First-principles data

| compound | symmetry | functional | bulk modulus B0 [GPa] |
|---|---|---|---|
| Sr2RhIr3 | R-3m | DFT-r2SCAN | 149 |
| MgHgCd2Te4 | Cm | DFT-PBEsol | 40 |
| YFeCoSi2 | I-4m2 | DFT-r2SCAN | 122 |
| Ag₂CdSiSeS₃ | Pmn2₁ | DFT-r2SCAN | 57 |
| SrAuZnGa | R3m | DFT-HSE06 | 51 |
| Sc₈C₃NS₃ | R3̄m | DFT-r2SCAN | 126 |
| NiAuF | Pmn2₁ | DFT-r2SCAN | 67 |
| Pd₆Ag₂B | Fm3̄m | DFT-PBEsol | 176 |
| TiW | Cmmm | DFT-r2SCAN | 199 |
| InVF₆ | P3̄1c | r²SCAN+U | 40 |
| cubic SrVO3 | Pm-3m | DFT-r2SCAN | 198 |
| Li₆Mg₂Ta₅Sb₅O₃₀ | P1 | DFT-r2SCAN | 145 |